Simulation summary

When Hf6GaSn (space group P-6m2) is calculated with PET-OMat-S (machine-learned potential), the lowest optical phonon at the zone centre (negative if imaginary) is 50.58 cm⁻¹. We ran rev-vdW-DF2 on KLiBi2O4 (space group C2) and found that its magnetic moment is 0.00 μB/atom. When Sb2S3 (antimony sulfide) (space group C2) is calculated with r²SCAN+rVV10, the density is 4.34 g/cm³, the energy above competing phases is 41 meV/atom and the cohesive energy is 3.24 eV/atom. As measured, Sb2S3 (Pnma) has a cohesive energy of 3.12 eV per atom (heats of formation). As measured, Sb2S3 (orthorhombic, Pnma) has a density of 4.6 g/cm³. When VO2(B) (space group C2/m) (double counting: fixed, kelvin: 600) is calculated with PBEsol+DMFT at 600 K with a fixed double counting, the magnetic ions' share of the states at the poorer edge of the gap by DMFT, taken as 0 if there is no gap or a wide band sets it is 0.0 %. We ran PBEsol on Si: the Si(001) surface with 1 B and 1 C added, structure 4a8a51 and found that its energy from the start is 0.28 eV. We ran LAK on SnSi5 (space group I-4m2) and found that its volume is 22.8 Å³/atom. We ran r²SCAN+rVV10 on Cs2Pt3Po4 (space group C2/m) and found that its volume is 34.6 Å³/atom. We ran PBEsol on CoCuAl2 (space group Cmme) and found that its calculated band gap is 0.00 eV.